{"formula": "Co2O3", "sg": "Pbcn, No. 60", "xc": "r²SCAN", "theoretical bandgap energy [eV]": 1.22, "measured": "Co2O3 (phase not stated): band gap = 1.8 eV (approximate value)"}
{"formula": "Ni5Sn", "sg": "R32", "case": "Zn substituting for Ni (next to 9 Ni and 3 Sn), 1 in 20", "xc": "LDA", "remark": "doubtful: the average over energy may be far from the value at the Fermi level itself, and can even change the other way", "D(E) averaged from about 0.4 eV below to about 0.4 eV above EF [states/eV per atom]": 1.327}
{"formula": "CsNaTe", "sg": "P4/nmm", "xc": "r2SCAN+rVV10", "mean net atomic charge of Cs from Bader analysis [e]": 0.73, "mean net atomic charge of Na from Bader analysis [e]": 0.81, "mean net atomic charge of Te from Bader analysis [e]": -1.55}
{"formula": "Hf3ZrN", "sg": "Immm, No. 71", "xc": "r²SCAN", "NN Hf–N separation [angstrom]": 2.21, "NN Zr–N separation [angstrom]": 2.26}